Computed values

[r2SCAN+U+rVV10] NiMn12Cl21F5 (P1, #1) (remark: the magnetic order is undecided): magnetic moment per formula unit = 62.00 μB
[PBE+U] Mg3NiSi4O12 (C2, #5) (remark: another spin order may be lower): total spin moment = 2.0 μB/formula unit
[PBE+U] RbFeO2 (Pna21): magnetic moment = 0.00 μB per formula unit
[r2SCAN meta-GGA] Ni2PtSi (I4/mcm, #140): magnetic moment = 0.00 μB per formula unit
[r2SCAN meta-GGA] Li4InF7 (F-43m, #216): magnetic moment = 0.00 μB per formula unit
[r2SCAN+U+rVV10] Rb3Ni2Cl8 (C2, #5): net magnetic moment = 0.00 μB/formula unit
[r2SCAN meta-GGA] W2Be3Si (P63/mmc, #194): net moment per formula unit = 0.00 μB
[DD-r2SCANH] RhSi4O10 (P4/ncc, #130) (remark: another spin order may be lower): net magnetic moment = 3.0 μB/formula unit
[SOGGA] RuCuPtAl (F-43m) (remark: doubtful; another spin order may be lower): magnetic moment per formula unit = 0.70 μB
[r2SCAN+rVV10] Nb2Si (I4/mcm, #140): total magnetic moment = 0.00 μB per formula unit
[PBE+U] Ba2FeInF9 (P21) (remark: another spin order may be lower): total spin moment per formula unit = 4.00 μB
[r2SCAN meta-GGA] Ti5C3As2 (R-3m): total spin moment = 0.00 μB per formula unit
[r2SCAN+rVV10] NaN4 (I41/amd, #141): magnetic moment per formula unit = 0.00 μB
[r2SCAN+U] Ba3NiO4 (R3c) (remark: the magnetic order is undecided): total spin moment per formula unit = 2.0 μB
[r2SCAN meta-GGA] CaGa5Si3 (C2/m, #12): net magnetic moment per formula unit = 0.00 μB
[r2SCAN meta-GGA] Pb2MnReO6 (C2/m, #12): net moment = 4.0 μB/formula unit
[r2SCAN meta-GGA] In2Ge2O7 (Fd-3m): total spin moment = 0.00 μB per formula unit
[PBE+U] Sr2GdMn3O8 (P4/mmm, #123) (remark: another spin order may be lower): net moment = 19.00 μB/formula unit
[r2SCAN+rVV10] Ga3SbAs2 (Cmc21, #36): magnetic moment per formula unit = 0.00 μB
[r2SCAN meta-GGA] K3UO2F5 (I41/a): magnetic moment per formula unit = 0.00 μB
[r2SCAN+rVV10] Tl3AgI4 (Pmmn, #59): magnetic moment per formula unit = 0.00 μB
[r2SCAN meta-GGA] Fe3Rh4Sb5 (P-43m, #215): total spin moment = 11.88 μB/formula unit
[r2SCAN meta-GGA] NiGa2ZrN4 (P3m1, #156) (remark: the magnetic order is undecided): net magnetic moment = 0.00 μB/formula unit
[r2SCAN meta-GGA] Ti6TaSnO (Pmn21, #31): magnetic moment per formula unit = 0.00 μB